First-principles data

According to r²SCAN with HSE06 band edges, a Cd-on-Cu substitution in cubic copper(I) nitride (in equilibrium with the phases into which the crystal would decompose) (remark: further charges may be stable) has a formation energy at the VBM for charge state -1 of 2.04 eV. At the r2SCAN level, CuMgTi(PO4)3 (R3c) shows an average QTAIM charge of Cu of 1.62 e, an average QTAIM charge of Mg of 1.80 e, an average QTAIM charge of Ti of 2.44 e, an average QTAIM charge of P of 3.90 e and an average QTAIM charge of O of -1.46 e. At the r²SCAN with HSE06 band edges level, a Ni-on-Li substitution in LiTaO3 (lithium tantalate) (Pnma) (remark: further charges may be stable) shows a 300 K emission peak width (FWHM) for capture of a CBM electron by the +2 charge state of 0.70 eV. At the r2SCAN level, Pd4Cu3Ge (I4/mmm) shows an atomic volume of 13.5 A^3/atom. At the PBEsol+DMFT at 600 K level, LiMn2N3 (Cmc21) (double counting: following, bands: pbesol, kelvin: 600) shows a magnetic-ion contribution to the states at the poorer edge of the DMFT gap (0 if there is no gap or a wide band sets it) of 0.00 % and an average long-lived magnetic moment of the Mn atoms from DMFT of 1.90 Bohr magnetons. At the Kwant, on bands from HSE06 with spin-orbit coupling level, CsMgZnBiSe (C2221) (donors: 10, acceptors: 10, bias: 0.3) shows a tunnelling current at a reverse bias of 0.3 V of 4.3 log₁₀ of A/cm², a zero-bias specific tunnel resistance of -3.9 log₁₀ of Ω cm² and a J_peak (forward tunnelling) of 2.2 log₁₀ of A/cm². At the r2SCAN level, an Ag-on-Au substitution in V5Au (Cmmm) (1 in 4) shows a D(E) averaged from about 0.4 eV below to about 0.4 eV above EF of 0.961 states/eV per atom. At the PBEsol level, HgZn2S2Se (Imm2) shows a lowest Γ-point phonon frequency excluding acoustic modes (imaginary reported as negative) of 32.29 1/cm. At the r2SCAN level, Mg8B5N10I (Imma) shows a C44 of 33.6 GPa, a C55 of 14.1 GPa and a C66 of 14.8 GPa. At the r2SCAN level, YMgFe (C2/m) shows an atomic volume of 22.4 A^3/atom. At the r²SCAN+U level, Sr2YMnO5 (P4/nmm) shows a net spin moment of 0.00 μB per atom. According to r²SCAN+U, Cs2BaPu2O7 (I4/mmm) has an absolute value of the spin moment μS at the Pu site (SOC included) of 2.47 Bohr magnetons.